When Sc2Nb2SnGe in Imma is calculated with HISS+SOC, the unit-cell volume is 483.7 Å³ and the number of atoms in the cell is 24.